Simulation summary

Formula; Space group; Theory; Result
K2PaNpSe4 (potassium protactinium neptunium selenide); P2/m, No. 10; r²SCAN+rVV10; unit cell volume (8 atoms) 236.2 Å³
VPd12Sb3 (vanadium palladium antimonide); P4/mmm, No. 123; DFT (r2SCAN); unit cell volume (Z = 1) 254.2 Å³
Cs3RbBr4; Cmmm; PET-OMat-S (machine-learned potential); "unit cell volume 780.4 Å³; number of formula units Z 2"
CdSb2O6; P-31m; DFT (r2SCAN); unit cell volume (9 atoms) 115.6 Å³
La2CdSnO6; R3; DFT (r2SCAN); unit cell volume (hexagonal axes, 30 atoms) 432.6 Å³
PtNiAl3 intermetallic; P3m1, No. 156; PET-OMat-S (machine-learned potential); unit cell volume (Z = 1) 75.48 Å³
Th6InAl; Fm-3m; DFT (r2SCAN); "unit cell volume 948.8 Å³; number of formula units Z 4"
CoPtNiSi6 (cobalt platinum nickel silicide); P3m1, No. 156; OFR2; "unit cell volume (9 atoms) 123.5 Å³; volume per atom 13.72 Å³"